Simulation summary

According to r2SCAN meta-GGA, Ti2Ta5Nb (space group I4/mmm, No. 139) has a Ta–Nb nearest-neighbor distance of 2.85 Å, a nearest-neighbour spacing d(Ta–Ta) of 2.85 Å and a Ti–Ta nearest-neighbor distance of 2.85 Å. According to r2SCAN meta-GGA, Sc4Mo2C3S3 (space group C2/c, No. 15) has a Mo–C nearest-neighbor distance of 2.08 Å, a Sc–C nearest-neighbor distance of 2.29 Å and a Sc–S nearest-neighbor distance of 2.57 Å. According to r2SCAN meta-GGA, KNd(SO4)2 (space group P-1, No. 2) has a S–O nearest-neighbor distance of 1.47 Å, a Nd–O nearest-neighbor distance of 2.42 Å and a K–O nearest-neighbor distance of 2.67 Å. At the r2SCAN meta-GGA level, FrIF6 (space group R-3, No. 148) shows an I–F nearest-neighbor distance of 2.00 Å and a Fr–F nearest-neighbor distance of 3.20 Å. According to r²SCAN+U, AuIn2PuO8 (space group C2/m, No. 12) has a Pu–O nearest-neighbor distance of 1.82 Å, an Au–O nearest-neighbor distance of 1.98 Å and an In–O nearest-neighbor distance of 2.12 Å. At the r2SCAN meta-GGA level, NiGaGe (space group R-3m) shows a Ni–Ge nearest-neighbor distance of 2.40 Å and a Ni–Ga nearest-neighbor distance of 2.46 Å. At the r2SCAN meta-GGA level, Rb7Au5H2 (space group Immm, No. 71) shows an Au–H nearest-neighbor distance of 1.64 Å, a Rb–H nearest-neighbor distance of 2.81 Å and a Rb–Au nearest-neighbor distance of 3.49 Å. According to r2SCAN meta-GGA, MoPd3Pt3 (space group P63/m, No. 176) has a Mo–Pd nearest-neighbor distance of 2.73 Å and a Pd–Pt nearest-neighbor distance of 2.74 Å. At the r2SCAN meta-GGA level, TiW (space group Pmmn, No. 59) shows a Ti–W nearest-neighbor distance of 2.67 Å and a nearest-neighbour spacing d(W–W) of 2.68 Å. According to r²SCAN+rVV10, SrTbCuTe3 (space group Cmcm, No. 63) has a Cu–Te nearest-neighbor distance of 2.63 Å, a Tb–Te nearest-neighbor distance of 3.05 Å and a Sr–Te nearest-neighbor distance of 3.33 Å. At the r2SCAN meta-GGA level, Sr2Ag6GaAl (space group C2/m, No. 12) shows an Ag–Al nearest-neighbor distance of 2.59 Å, an Ag–Ga nearest-neighbor distance of 2.60 Å and a Sr–Ag nearest-neighbor distance of 3.31 Å. According to r²SCAN+rVV10, C3H5N5O2 (space group C2/c) has a H–N nearest-neighbor distance of 1.01 Å, a H–O nearest-neighbor distance of 1.04 Å, a C–H nearest-neighbor distance of 1.09 Å, a C–O nearest-neighbor distance of 1.21 Å, a nearest-neighbour spacing d(N–N) of 1.30 Å and a C–N nearest-neighbor distance of 1.34 Å. According to r2SCAN meta-GGA, Y3Ag3TiS8 (space group R-3m, No. 166) has a Ti–S nearest-neighbor distance of 2.49 Å, an Y–S nearest-neighbor distance of 2.72 Å and an Ag–S nearest-neighbor distance of 2.78 Å. At the r2SCAN meta-GGA level, MoNi2Pt5 (space group Pbam, No. 55) shows a Ni–Pt nearest-neighbor distance of 2.63 Å, a Mo–Pt nearest-neighbor distance of 2.65 Å and a nearest-neighbour spacing d(Pt–Pt) of 2.70 Å. According to r2SCAN meta-GGA, Y7Rh6Sn23 (space group P-3m1, No. 164) has a Rh–Sn nearest-neighbor distance of 2.63 Å, a nearest-neighbour spacing d(Sn–Sn) of 2.92 Å and an Y–Sn nearest-neighbor distance of 3.13 Å. According to r2SCAN meta-GGA, Sr5Cu2 (space group C2/c, No. 15) has a Sr–Cu nearest-neighbor distance of 3.15 Å. At the r2SCAN meta-GGA level, Ti3TaC4 (space group Cmmm, No. 65) shows a Ti–C nearest-neighbor distance of 2.17 Å and a Ta–C nearest-neighbor distance of 2.19 Å. According to r2SCAN meta-GGA, K3Y2ScO6 (space group C2/m, No. 12) has a Sc–O nearest-neighbor distance of 2.18 Å, an Y–O nearest-neighbor distance of 2.29 Å and a K–O nearest-neighbor distance of 2.72 Å. At the r²SCAN+rVV10 level, PbIn2NpBr8 (space group P2/m, No. 10) shows a Np–Br nearest-neighbor distance of 2.71 Å, a Pb–Br nearest-neighbor distance of 3.00 Å and an In–Br nearest-neighbor distance of 3.03 Å. At the r2SCAN meta-GGA level, YZnIn6 (space group P4/mmm, No. 123) shows a Zn–In nearest-neighbor distance of 3.11 Å, a nearest-neighbour spacing d(In–In) of 3.15 Å and an Y–In nearest-neighbor distance of 3.30 Å. At the r2SCAN meta-GGA level, Tl2Sr(SeO4)2 (space group R-3m, No. 166) shows a Se–O nearest-neighbor distance of 1.64 Å, a Sr–O nearest-neighbor distance of 2.61 Å and a Tl–O nearest-neighbor distance of 2.67 Å. At the r2SCAN meta-GGA level, Sc3Pd2Ga9 (space group Immm, No. 71) shows a nearest-neighbour spacing d(Ga–Ga) of 2.44 Å, a Pd–Ga nearest-neighbor distance of 2.57 Å and a Sc–Ga nearest-neighbor distance of 2.96 Å. According to r²SCAN+rVV10, NaSnICl2 (space group P21/m, No. 11) has a Sn–Cl nearest-neighbor distance of 2.59 Å, a Na–Cl nearest-neighbor distance of 2.72 Å and a Sn–I nearest-neighbor distance of 3.06 Å. At the r2SCAN meta-GGA level, BaAl2Si2 (space group I4/mmm) shows an Al–Si nearest-neighbor distance of 2.54 Å and a Ba–Si nearest-neighbor distance of 3.48 Å.